Calculated properties

r²SCAN+rVV10, against HSE06's band edges predicts that the point defect Co_Ga in indium gallium arsenide (InGa₂As₃) in Cc has a defect's acceptor level, above the valence-band top of 0.16 eV and a defect's deepest level, from the nearer band edge of 0.16 eV.